DFT results

Task: estimate the r²SCAN result for trigonal CHf6N2 [P-31m].
Answer: unit cell volume (9 atoms) 142.1 Å³

Task: estimate the PET-OMat-S (machine-learned potential) result for orthorhombic EuS2 [Immm].
Answer: cell volume (Z = 4) 298.5 Å³ and volume per atom 24.88 Å³

Q: What does r²SCAN+rVV10 give for Ni8Zn [P-31m]?
A: The volume of the unit cell (9 atoms) is 95.67 Å³.

Task: estimate the r²SCAN result for rhombohedral NbSeTe [R3m].
Answer: conventional cell volume (hexagonal axes) 233.9 Å³ and number of atoms in the cell 9

Task: estimate the HSEsol result for orthorhombic O6PbTi2 [Pbcn].
Answer: volume of the unit cell 391.3 Å³ and number of atoms in the cell 36

Task: estimate the r²SCAN+SOC result for trigonal C5Si2Ta2Ti [P3m1].
Answer: cell volume V 123.6 Å³ and number of formula units Z 1

Q: What does r²SCAN give for Rb2GeF6 [P-3m1]?
A: The cell volume (9 atoms) is 140.4 Å³ and the volume per atom is 15.60 Å³.

Task: estimate the r²SCAN result for hexagonal As2P3Pd9Sr [P6_3/mmc].
Answer: unit-cell volume 525.6 Å³ and number of atoms in the cell 30

Task: estimate the r²SCAN result for orthorhombic AsNi3Ti2Zr [Pmm2].
Answer: volume of the unit cell (14 atoms) 198.0 Å³

Task: estimate the r²SCAN+rVV10 result for cubic LiMnSb [F-43m].
Answer: unit cell volume 256.0 Å³ and number of formula units Z 4

Q: What does PBEsol give for monoclinic Nb8NiPt3 [C2/m]?
A: The cell volume (Z = 2) is 388.7 Å³.

Task: estimate the PBEsol result for Ag3Cu3Pt [Cmcm].
Answer: volume of the conventional unit cell 396.4 Å³ and number of atoms in the cell 28

Task: estimate the MACE-MPA-0 (machine-learned potential) result for tetragonal AsBiK6 [P4/mmm].
Answer: conventional cell volume 296.3 Å³, number of atoms in the cell 8 and volume per atom 37.04 Å³

Task: estimate the r²SCAN result for rhombohedral O7SbSc3 [R-3c].
Answer: volume of the conventional unit cell (hexagonal axes) 805.9 Å³, number of atoms in the cell 66 and volume per atom 12.21 Å³

Task: estimate the r²SCAN result for tetragonal Fe6GaTi [P4/mmm].
Answer: volume of the unit cell 98.96 Å³ and number of atoms in the cell 8

Task: estimate the HSE06+D3(BJ) result for monoclinic Br6C6 [P2_1/c].
Answer: volume of the conventional unit cell (24 atoms) 518.5 Å³

Task: estimate the rigid-ion Morse (force field) result for monoclinic ordered Ge0.25Si0.75O2 [C2/m].
Answer: unit cell volume 206.7 Å³, number of atoms in the cell 24 and volume per atom 8.611 Å³

Q: What does PBE give for beta-Al2Ca3N4?
A: The volume of the unit cell is 487.9 Å³, the number of formula units Z is 4 and the volume per atom is 13.55 Å³.

Task: estimate the r²SCAN result for rhombohedral BrH2Sc [R-3m].
Answer: unit cell volume (hexagonal axes, 24 atoms) 326.9 Å³

Task: estimate the r²SCAN+D4 result for AuIn2 [Fm-3m].
Answer: unit-cell volume (12 atoms) 279.8 Å³

Q: What does SCAN give for antifluorite Be2C?
A: The unit-cell volume is 80.40 Å³ and the number of atoms in the cell is 12.

Q: What does LDA give for tetragonal As5BGa4 [I-4m2]?
A: The volume of the unit cell is 405.0 Å³, the number of formula units Z is 2 and the volume per atom is 20.25 Å³.

Task: estimate the r²SCAN result for tetragonal O7Rh2Sr3 [I4/mmm].
Answer: unit cell volume (24 atoms) 313.2 Å³

Q: What does r²SCAN give for orthorhombic AgKO2 [Cmcm]?
A: The unit-cell volume (Z = 4) is 298.3 Å³ and the volume per atom is 18.64 Å³.

Q: What does HSE06 give for monoclinic Ba6Ge3PbSn2 [C2]?
A: The volume of the conventional unit cell (24 atoms) is 885.4 Å³ and the volume per atom is 36.89 Å³.

Task: estimate the SG4 result for TiMn4Al [F-43m].
Answer: unit cell volume 287.1 Å³ and number of atoms in the cell 24

Q: What does r²SCAN give for cubic Li2MgPb [Fm-3m]?
A: The cell volume V (16 atoms) is 309.8 Å³.

Q: What does r²SCAN give for hexagonal B2Hg2PrRh4 [P6/mmm]?
A: The unit cell volume is 440.9 Å³ and the number of atoms in the cell is 27.

Task: estimate the MACE-MPA-0 (machine-learned potential) result for tetragonal Co3CuNi3Pt [P-4m2].
Answer: conventional cell volume 94.00 Å³ and number of formula units Z 1

Q: What does r²SCAN give for orthorhombic Ga2GeS5 [Cmcm]?
A: The conventional cell volume (Z = 4) is 815.9 Å³ and the volume per atom is 25.50 Å³.

Q: What does PBE give for CdZnTe2 [P3m1]?
A: The unit-cell volume (4 atoms) is 131.5 Å³.

Q: What does r²SCAN give for hexagonal Bi3SiZr5 [P6_3/mcm]?
A: The unit cell volume is 398.5 Å³ and the number of formula units Z is 2.